BeGeAs$_2$ [Pca2$_1$, #29] by DFT (r2SCAN) -> net magnetic moment 0.00 μB per formula unit
FeKO$_2$ [Pbca, #61] by r2SCAN+U -> net magnetic moment 0.00 μB per formula unit
1T-TiSeS by r2SCAN+D4 -> net magnetic moment 0.00 μB per formula unit
GaCa$_5$Si$_2$ [I4/mcm, #140] by DFT (r2SCAN) -> net magnetic moment 0.00 μB per formula unit
PdNpSb [P6$_3$mc, #186] by DFT-PBE -> net magnetic moment 0.00 μB per formula unit
Zr$_2$Mn$_2$CGe$_2$ [I4/mmm, #139] by DFT-PBEsol (remark: other calculations of this phase find no net moment) -> net magnetic moment 2.13 μB per formula unit
MgLa2FeSe6 [R-3] by DFT-PBEsol (remark: another spin order may be lower) -> net magnetic moment 1.47 μB per formula unit
YCu$_4$Rh$_3$S$_8$O$_{32}$ [C2/m, #12] by hybrid DFT (HSE06) -> net magnetic moment 0.00 μB per formula unit
Co$_2$AgNaO$_4$ [P$\bar{6}$m2, #187] by r2SCAN+U -> net magnetic moment 0.00 μB per formula unit
Cu$_4$Tm$_3$Ge$_4$ [Immm, #71] by DFT-PBE (remark: 4f moments left out) -> net magnetic moment 0.00 μB per formula unit
GeV$_2$O$_7$ [P2$_1$/c, #14] by r2SCAN+rVV10 -> net magnetic moment 0.00 μB per formula unit
GaMn$_2$AgTe$_4$ [I$\bar{4}$2m, #121] by hybrid DFT (HSE06) (remark: not the ground state) -> net magnetic moment 10.0 μB per formula unit
IrRu [P$\bar{6}$m2, #187] by DFT (r2SCAN) -> net magnetic moment 0.00 μB per formula unit
La2FeAgC [P4/mmm] by DFT (r2SCAN) -> net magnetic moment 0.00 μB per formula unit
Fe$_{13}$Si$_2$ [P$\bar{1}$, #2] by DFT (r2SCAN) -> net magnetic moment 32.49 μB per formula unit
HoOsB2 [Pnma] by DFT-PBE (remark: 4f moments left out) -> net magnetic moment 0.00 μB per formula unit